## TaMo (C2/m)
vdW-DF results
density of states within about 0.2 eV of the Fermi level: 0.654 states/eV per atom

## TiV<sub>3</sub> (Fm-3m)
HSE06 results
density of states within about 0.2 eV of the Fermi level: 1.355 states/eV per atom
mean Fermi velocity: 4.162 10⁵ m/s

## cubic LaTiO3 (Pm-3m), at 4 GPa
SCAN results
density of states within about 0.2 eV of the Fermi level: 0.398 states/eV per atom

## NiCuSn<sub>4</sub> (P4/mmm), sheared by +1.2% between the [110] and [001] axes
PBEsol results
density of states within about 0.2 eV of the Fermi level: 0.363 states/eV per atom
energy relative to the unstrained cell: 0.217 meV/atom
shear stress: 0.282 GPa

## Ta5Pd2 (I4/mmm), +2.4% biaxial strain in the (001) plane, other dimensions held
LDA results
density of states within about 0.2 eV of the Fermi level: 0.894 states/eV per atom

## Ti8Si (I4/mmm), (100) surface, 17.2 Å film
HSE06 results
density of states within about 0.2 eV of the Fermi level: 0.733 states/eV per atom

## Hf2CB (I41/amd)
HSE12s+SOC results
density of states within about 0.2 eV of the Fermi level: 0.295 states/eV per atom

## MgCdCo<sub>2</sub>O<sub>4</sub> (R3m)
WC results
remark: not the ground state
density of states within about 0.2 eV of the Fermi level: 0.722 states/eV per atom
spin polarisation near the Fermi level: -92.37 %
largest spin moment on one atom: 2.565 μB